At the r2SCAN+rVV10 level, NaBaPo₃ in Cmcm (NM calculation) shows a density of 6.42 g/cm³, a cohesive energy of 3.10 eV/atom and a states at Fermi level of 0.319 per eV per atom.
According to DFT-r2SCAN, CsAgCl₂ in Pa3̄ has a density of 3.40 g/cm³ and a cohesive energy of 2.93 eV/atom.
According to DFT-r2SCAN, Ag6Cr2O9 in R-3 has a density of 6.15 g/cm³, an energy above competing phases of 36 meV/atom and a cohesive energy of 3.88 eV/atom.
At the DFT-r2SCAN level, SrPd₉Sn₂P₃ in P6₃/mmc shows a density of 8.27 g/cm³, a cohesive energy of 4.32 eV/atom and a states at Fermi level of 0.588 per eV per atom.
At the DFT-r2SCAN level, V₂FeH₆ in Fm3̄m shows a density of 4.69 g/cm³, a cohesive energy of 3.18 eV/atom and a states at Fermi level of 0.44 per eV per atom.
At the r2SCAN+rVV10 level, K2LiInP2 in Ibam shows a density of 2.93 g/cm³, an energy above competing phases of 19 meV/atom and a cohesive energy of 2.85 eV/atom.
At the r2SCAN+rVV10 level, MgInF3 in Pm-3m shows a density of 4.89 g/cm³, an energy above competing phases of 93 meV/atom and a cohesive energy of 4.41 eV/atom.
At the DFT-PBE level, Cs2NaI in R-3m shows a density of 2.43 g/cm³, an energy above competing phases of 74 meV/atom, a cohesive energy of 1.67 eV/atom and a states at Fermi level of 0.25 per eV per atom.
According to DFT-r2SCAN, LiTmCuF₆ in P312 has a density of 5.50 g/cm³ and an energy above competing phases of 59 meV/atom.
At the DFT-r2SCAN level, ordered K₀.₅Li₀.₅BeH₃ in I4/mmm shows a density of 1.05 g/cm³, an energy above competing phases of 26 meV/atom and a cohesive energy of 2.66 eV/atom.
At the DFT-r2SCAN level, SrMg₂TeO₆ in C2/m shows a density of 4.25 g/cm³, an energy above competing phases of 62 meV/atom and a cohesive energy of 4.83 eV/atom.
At the DFT-r2SCAN level, KGaF4 in Cmc21 shows a density of 3.57 g/cm³, an energy above competing phases of 32 meV/atom and a cohesive energy of 4.20 eV/atom.
According to DFT-PBE, ScMg₅Pt₆Sn₃ in P3m1 has a density of 9.60 g/cm³, an energy above competing phases of -17 meV/atom, a cohesive energy of 4.41 eV/atom and a states at Fermi level of 0.40 per eV per atom.
According to DFT-r2SCAN, AcSbSiO6 in P312 has a density of 6.60 g/cm³, an energy above competing phases of 38 meV/atom and a cohesive energy of 5.79 eV/atom.
According to DFT-PBE, Cs₂TeS₂ in Cmc2₁ has a density of 3.96 g/cm³, an energy above competing phases of -12 meV/atom and a cohesive energy of 2.84 eV/atom.
At the DFT-PBE level, Ba₆Fe₃Ge₅Te₅ in R3̄m shows a density of 5.37 g/cm³, an energy above competing phases of 25 meV/atom, a cohesive energy of 4.05 eV/atom and a states at Fermi level of 0.29 per eV per atom.
At the DFT-r2SCAN level, KAlO2 in P212121 shows a density of 2.85 g/cm³ and a cohesive energy of 5.34 eV/atom.
At the r2SCAN+rVV10 level, ScCrN2 in R-3m shows a density of 5.24 g/cm³, an energy above competing phases of -23 meV/atom and a cohesive energy of 6.01 eV/atom.
According to DFT-r2SCAN, Sc3TlB in Pm-3m has a density of 5.69 g/cm³, a cohesive energy of 4.51 eV/atom and a states at Fermi level of 0.78 per eV per atom.
According to DFT-PBE, Ta₄PtB₄ in Pmmn has a density of 14.99 g/cm³, an energy above competing phases of 9 meV/atom, a cohesive energy of 7.79 eV/atom and a states at Fermi level of 0.27 per eV per atom.
According to r2SCAN+rVV10, MgSO₃·5H₂O in Cm has a density of 1.70 g/cm³, an energy above competing phases of 44 meV/atom and a cohesive energy of 3.86 eV/atom.
At the DFT-r2SCAN level, Lu₄Hf₂O₇N₂ in C2/m shows a density of 10.48 g/cm³, an energy above competing phases of 83 meV/atom and a cohesive energy of 7.26 eV/atom.
According to r2SCAN+rVV10, PbPo in Fm-3m has a density of 9.54 g/cm³, an energy above competing phases of -143 meV/atom and a cohesive energy of 3.11 eV/atom. In the lab, it shows a density of 9.6 g/cm³ (halite).
At the rev-vdW-DF2 level, AgInP₂Se₆ in R3 shows a density of 5.15 g/cm³ and an energy above competing phases of -41 meV/atom.